Calculated properties

cubic Ag$_3$(SeO$_4$)F [P$\bar{4}$3m], n-type conduction; r2SCAN+SOC (remark: The undoped crystal's own electrons and holes change the coefficient by 10 μV/K or more up to 10¹⁸ per cm³ at 600 K and up to 10¹⁹ at 900 K, and the second set's often at heavier doping and lower temperature too. Those values hang on the gap, and on giving electrons and holes the same relaxation time. r2SCAN usually makes a gap too narrow. HSE06 gives these bands a gap of 1.97 eV); (PF/τ)_max (300 K): 2.4 ×10¹⁰ W/(m K² s); (PF/τ)_max (600 K): 6.7 ×10¹⁰ W/(m K² s); (PF/τ)_max (900 K): 12 ×10¹⁰ W/(m K² s)
tetragonal AuZr$_2$O$_2$ [I4/mmm]; DFT-r2SCAN; Zr-site V$_{zz}$: -3.11 ×10²¹ V/m²; electric field gradient asymmetry η at the zirconium nucleus: 0.00; magnitude of the Zr quadrupole coupling constant: 13.2 MHz; frequency of the uppermost Zr NQR line: 3.97 MHz; O-site V$_{zz}$: 0.68 ×10²¹ V/m²; electric field gradient asymmetry η at the oxygen nucleus: 0.00
α-cadmium(II) sulfate [Pmn2$_1$]; DFT-HSE06; theoretical energy band gap: 5.26 eV
orthorhombic CaCuMg$_{14}$O$_{16}$ [Pmmm]; DFT-r2SCAN; square root of the a-axis mean-square displacement of Mg at 298 K: 0.068 angstrom; r.m.s. amplitude of vibration of magnesium parallel to the b axis at 298 K: 0.064 angstrom; r.m.s. amplitude of thermal vibration of Mg along the c-axis at T = 298 K: 0.067 angstrom; square root of the a-axis mean-square displacement of O at 298 K: 0.069 angstrom; r.m.s. amplitude of vibration of oxygen parallel to the b axis at 298 K: 0.064 angstrom; r.m.s. amplitude of thermal vibration of O along the c-axis at T = 298 K: 0.069 angstrom